First-principles data

With DD-RSH-CAM with spin-orbit coupling, we obtain for cubic CsPbCl3 (space group Pm-3m) (on the r2SCAN+rVV10 structure) a computed band gap of 2.30 eV.
Calculations on BiSbSeTe₂ (space group P2/m) (+1.5% uniaxial deformation along [010], cell otherwise fixed) with HSE12 yield a computed band gap of 0.63 eV.
With r²SCAN+rVV10, we obtain for CeSr₂LiTe₄ (space group P2/m) a mean electron mass of 0.67 m_e.
With DFT-r2SCAN, we obtain for ZnHf(SO4)3 (space group R3c) a r2SCAN gap without the coupling of 5.38 eV.
With DFT-r2SCAN, we obtain for Cd3(SeO3)2(SeO4) (space group P21) an elastic constant (C11) of 62.2 GPa, an elastic constant (C12) of 25.2 GPa, an elastic constant (C13) of 39.5 GPa, an elastic constant (C22) of 104 GPa, an elastic constant (C23) of 53.2 GPa and an elastic constant (C33) of 96.5 GPa.
Calculations on a (112̄0)-oriented ZnKSb surface (space group P6̄m2) (d_slab = 4.5 Å) with HSEsol yield a surface electron affinity of 2.10 eV.
Calculations on a (112̄0)-oriented Au₆SrSi surface (space group R3̄m) (d_slab = 10.1 Å) with DFT-HSE06 (remark: doubtful: it includes the strain energy of another functional's geometry) yield a surface energy of 0.82 J/m2.
Calculations on LaRh2Si2N (space group I4/mmm) with DFT-PBEsol (remark: without LO-TO splitting) yield a top optical phonon of 976 cm-1.
Calculations on TaN (101̄1) [P6̄m2] on an orthorhombic GeS (100) substrate with r²SCAN+rVV10 (remark: this method failed a lab check: work of separation) yield a work of separation of 2.70 J/m².
With DFT-HSE06, we obtain for a (101)-oriented CoCs₃Br₅ surface (space group I4/mcm) (terminated by half a layer of Br, with Br and Cs beneath, from the bulk band edges) a surface electron affinity of 2.98 eV.
Calculations on PdNb₂Se₆ (space group C2/m) with r²SCAN+rVV10 yield a unscreened plasma energy of free electrons of 1.82 eV, a least unscreened plasma energy over polarisations of 0.44 eV, a lowest plasmon of 20.19 eV, a sunlight absorbed by an opaque piece of 61 %, a daylight through a 10 nm film of 36 % and a width of hyperbolic range of 0.00 eV.
Calculations on CeThO4 (space group P-3m1) with DFT-HSE06 yield a computed band gap of 3.14 eV.
With DFT-r2SCAN, we obtain for a (100)-oriented NiVSi surface (space group Pnma) (d_slab = 11.8 Å) (remark: doubtful: it includes the strain energy of another functional's geometry) a surface energy of 3.15 J/m2.
Calculations on SrCuIrO6 (space group C2) with r²SCAN and HSE06 yield an elastic constant (C11) of 164 GPa, an elastic constant (C12) of 76.9 GPa, an elastic constant (C13) of 61.0 GPa, an elastic constant (C22) of 177 GPa, an elastic constant (C23) of 54.7 GPa and an elastic constant (C33) of 99.1 GPa.
With r²SCAN+rVV10, we obtain for Sn₃CeNa₂Se₆ (space group C2/m) a mean Bader charge (Na) of 0.85 e, a mean Bader charge (Ce) of 1.79 e, a mean Bader charge (Sn) of 0.99 e and a mean Bader charge (Se) of -1.08 e.
Calculations on Ga₃La₂Ca (space group P4/mmm) (+2.4% uniaxial deformation along [001]) with DFT-PBEsol (remark: doubtful) yield an energy relative to the unstrained cell of 1.374 meV/atom.